First-principles data

SnCSi$_{10}$ (Cm)
functional: PBE
ΔH$_f$: 0.20 eV per atom

Ta$_2$TiCN$_2$ (P-6m2)
functional: r2SCAN
bulk resistivity × MFP, c direction: 13.99 10⁻¹⁶ Ω m²

InGaSSe (P3m1), sheet, 1 layer
functional: PET-OMat-S+D3(BJ) (machine-learned potential)
cleaving energy: 0.29 J/m²

KAg$_3$S$_2$ (P-3m1)
functional: HSEsol
cell volume per atom: 27.3 Å³ per atom

BaFe2(PO4)2 (R-3)
functional: r2SCAN+U
ρ$_{calc}$: 4.51 g/cm^3

ZnBe4S5 (Imm2), temperature: 300, bands: hse06, carriers: holes, doping: 19
functional: strained cells' stresses (r2SCAN)
AMSET input longitudinal modulus: 174 GPa

InGaAlAs3 (Imm2)
functional: PBEsol
calculated E$_g$ (direct): 0.449 eV

LaGaSb2 (C2221)
functional: linear response in PBEsol
electron-phonon interaction constant λ: 0.34

RbSnF$_3$ (R3m)
functional: PBE0
E$_g$^PBE0: 5.26 eV

Rb2TiI4Cl2 (#139)
functional: r2SCAN
ρ$_{calc}$: 3.88 g/cm^3
energy above the lowest-energy combination of other phases: 6 meV per atom
crystal binding energy relative to isolated atoms: 3.08 eV per atom

Be$_4$Ti$_2$N$_5$ (R-3m)
functional: r2SCAN
ρ$_{calc}$: 3.80 g/cm^3
crystal binding energy relative to isolated atoms: 5.75 eV per atom
DOS at E$_F$: 0.23 per eV per atom

Cs$_2$Rb$_3$Li$_2$F$_7$ (I4/mmm)
functional: r2SCAN+rVV10
energy above the lowest-energy combination of other phases: 29 meV per atom